* PbIn2Te4 (I-4): PBE with spin-orbit coupling DFT-PBE energy separation of the spin-split bands at the VB edge 67 meV, PBE spin splitting at the conduction band minimum 74 meV, valley splitting at the valence band maximum calculated with PBE 67 meV